Within r²SCAN, Sn2Cu4Y3Si2 (Immm, orthorhombic) is found to have a real part of the dielectric constant at a wavelength of 633 nm of 3.7 and an imaginary part of the dielectric constant at a wavelength of 633 nm of 21.
Ga7InAu3 (R-3c, rhombohedral) was studied in r²SCAN, where its real part of the dielectric constant at a wavelength of 633 nm equals -27 and its imaginary part of the dielectric constant at a wavelength of 633 nm equals 34.
Within r²SCAN, Al3Mn2V3 (Immm, orthorhombic) is found to have a real part of the dielectric constant at a wavelength of 633 nm of 6.6 and an imaginary part of the dielectric constant at a wavelength of 633 nm of 22.
Within r²SCAN, IrSc3 (Pnma, orthorhombic) is found to have a real part of the dielectric constant at a wavelength of 633 nm of 0.82 and an imaginary part of the dielectric constant at a wavelength of 633 nm of 19.
Ga8Rh2Ni3 (Cmmm, orthorhombic) was studied in r²SCAN, where its real part of the dielectric constant at a wavelength of 633 nm equals -6.8 and its imaginary part of the dielectric constant at a wavelength of 633 nm equals 10.
LuCoGe2 (Cmcm) was studied in r²SCAN, where its real part of the dielectric constant at a wavelength of 633 nm equals 2.5 and its imaginary part of the dielectric constant at a wavelength of 633 nm equals 11.
Hf4Se (I-42d, tetragonal) was studied in r²SCAN, where its real part of the dielectric constant at a wavelength of 633 nm equals 5.1 and its imaginary part of the dielectric constant at a wavelength of 633 nm equals 25.
Within r²SCAN, RhNiSc2 (P4/mmm, tetragonal) is found to have a real part of the dielectric constant at a wavelength of 633 nm of -3.3 and an imaginary part of the dielectric constant at a wavelength of 633 nm of 8.4.
Within r²SCAN, ScZrCS (P-3m1) is found to have a real part of the dielectric constant at a wavelength of 633 nm of 9.0 and an imaginary part of the dielectric constant at a wavelength of 633 nm of 9.3.
Al4CoSc (Pmma, orthorhombic) was studied in r²SCAN, where its real part of the dielectric constant at a wavelength of 633 nm equals -2.3 and its imaginary part of the dielectric constant at a wavelength of 633 nm equals 25.
ZrPd6Te (P4/mmm) was studied in r²SCAN, where its real part of the dielectric constant at a wavelength of 633 nm equals 11 and its imaginary part of the dielectric constant at a wavelength of 633 nm equals 24.
Within r²SCAN, BiAu3Ca (Cmcm, orthorhombic) is found to have a real part of the dielectric constant at a wavelength of 633 nm of -7.2 and an imaginary part of the dielectric constant at a wavelength of 633 nm of 16.
In2AuHf (P4/mmm, tetragonal) was studied in r²SCAN, where its real part of the dielectric constant at a wavelength of 633 nm equals 4.3 and its imaginary part of the dielectric constant at a wavelength of 633 nm equals 29.
GaCaF6 (Fm-3m, cubic) was studied in r²SCAN, where its real part of the dielectric constant at a wavelength of 633 nm equals 1.3 and its imaginary part of the dielectric constant at a wavelength of 633 nm equals 0.02.
Ga4Ni4Ba3 (I-43m, cubic) was studied in r²SCAN, where its real part of the dielectric constant at a wavelength of 633 nm equals -1.0 and its imaginary part of the dielectric constant at a wavelength of 633 nm equals 19.
Ti2Si3 (Fmmm, orthorhombic) was studied in r²SCAN, where its real part of the dielectric constant at a wavelength of 633 nm equals 3.3 and its imaginary part of the dielectric constant at a wavelength of 633 nm equals 20.